Computed values

KTe3O6F (space group R-3) by r²SCAN → hole Frohlich coupling 5.62, mean longitudinal polar phonon 53 meV
O6SnTa2 (space group C2/c) by r²SCAN → hole Frohlich coupling 2.93, hole polaron binding 213 meV, mean longitudinal polar phonon 69 meV
Ag2AlSbS4 (space group P1) by r²SCAN → hole Frohlich coupling 1.44, hole polaron binding 43 meV, hole polaron mass 1.3 m_e, mean longitudinal polar phonon 29 meV
Ba2Cu5S6Y (space group C2/m) by r²SCAN → hole Frohlich coupling 1.68, hole polaron binding 46 meV, hole polaron mass 1.2 m_e, mean longitudinal polar phonon 27 meV